Calculated properties

Within r2SCAN, a 2D sheet of LaFI₂ (two layers, parallel, I over La) is found to have a valence band maximum below the vacuum level of 6.78 eV.

The (001) facet of TaYSr₂O₆ (I4/m) (terminated by YTaO₄ over O, from the bulk band edges) was studied in r2SCAN, where its valence band maximum below the vacuum level equals 5.39 eV.

Within r2SCAN+rVV10, the (010) facet of SrKPS₄ (Pnma) (terminated by a half layer of S over KSrPS₂, from the bulk band edges) is found to have a valence band maximum below the vacuum level of 6.02 eV.

Within r2SCAN+U, the (010) facet of FeSnP₂O₈ (P2₁/m) (terminated by 2 O over FeSnP₂O₄, from the bulk band edges) is found to have a valence band maximum below the vacuum level of 6.60 eV.

The (100) facet of B₂AsP (P-4m2) (terminated by BAs over BP, from the bulk band edges) was studied in HSE06, where its valence band maximum below the vacuum level equals 5.62 eV.

The (01-120) facet of ordered CdTe₀.₂S₀.₈ (R3m) (terminated by Cd₅TeS₄ over Cd₅TeS₄, from the bulk band edges) was studied in HSE06, where its valence band maximum below the vacuum level equals 5.21 eV.

Within HSE06, the (001) facet of orthorhombic perovskite VScO₃ (terminated by O over 2 O and Sc, from the bulk band edges) is found to have a valence band maximum below the vacuum level of 5.18 eV.

The (100) facet of C₂H₂F₃KO₄S (P2₁/c) (terminated by F over F and H, from the bulk band edges) was studied in HSE06, where its valence band maximum below the vacuum level equals 8.04 eV.

Within r2SCAN, the (001) facet of IrBa₃O₆ (C2/m) (terminated by a half layer of Ba over O, from the bulk band edges) is found to have a valence band maximum below the vacuum level of 2.45 eV.

Within r2SCAN, the (001) facet of PtAgTeO₆ (C2/c) (terminated by a half layer of Ag over 3 O, from the bulk band edges) is found to have a valence band maximum below the vacuum level of 6.42 eV.

Within HSE06, the (100) facet of Sn₂K₂O₃ (I2₁3) (terminated by O over Sn₄O₂, from the bulk band edges) (remark: The ionisation energy lies outside the usual range, so it may be wrong) is found to have a valence band maximum below the vacuum level of 3.46 eV.

Within HSE06, the (010) facet of Al₅O₃N₃ (Pmm2) (terminated by AlN over O, from the bulk band edges) is found to have a valence band maximum below the vacuum level of 6.42 eV.

Within r2SCAN, the (0001) facet of Ta₂Zn₄O₉ (P-3c1) is found to have a valence band maximum below the vacuum level of 6.22 eV.

Within r2SCAN, the (010) facet of ordered Ga₁.₅Al₀.₅O₃ (P-1) (terminated by 2 O over GaAlO₂, from the bulk band edges) is found to have a valence band maximum below the vacuum level of 7.13 eV.

Within HSE06, the (001) facet of SrGa₂P₄O₁₄ (P-1) (terminated by a half layer of Ga over O, from the bulk band edges) is found to have a valence band maximum below the vacuum level of 9.03 eV.

Within HSE06, the (10-14) surface of TlNdTe2 (R-3m) (ending in Te over TlNd, from the bulk band edges) (remark: 4f levels left out) is found to have a valence band maximum below the vacuum level of 4.16 eV.

Within r2SCAN+D3(BJ)-ATM, the (110) facet of NaO (Cmce) (8.6 Å film) is found to have a valence band maximum below the vacuum level of 3.46 eV.

Within HSE06, the (100) facet of GaTlTe₂ (I4/mcm) (terminated by Te over TlGa, from the bulk band edges) is found to have a valence band maximum below the vacuum level of 5.47 eV.

Within HSE06, the (11-20) facet of ScZn₂SbO₆ (R3) (terminated by 2 O over O, from the bulk band edges) is found to have a valence band maximum below the vacuum level of 8.31 eV.

Within r2SCAN, the (110) surface of SrCu2O3 (Cmmm) (ending in half a plane of O over Cu, O and Sr, from the bulk band edges) is found to have a valence band maximum below the vacuum level of 5.62 eV.

The (100) facet of Ca₄GeSe₅ (I4) (terminated by CaSe over CaSe and CaSe, from the bulk band edges) was studied in r2SCAN+rVV10, where its valence band maximum below the vacuum level equals 4.58 eV.

The (100) facet of Sn₃Ba₄O₁₀ (Cmce) (terminated by a half layer of O over 2 O and Ba₄Sn₃O₄, from the bulk band edges) was studied in r2SCAN, where its valence band maximum below the vacuum level equals 6.30 eV.

Within r2SCAN+U, the (110) facet of MoTaSr₂O₆ (I4/m) (terminated by Sr₂O₂ over O, from the bulk band edges) is found to have a valence band maximum below the vacuum level of 2.74 eV.

Within r2SCAN+D3(BJ), the (100) surface of BeCd2SeTe2 (I-4m2) (10.6 Å film) is found to have a valence band maximum below the vacuum level of 5.36 eV.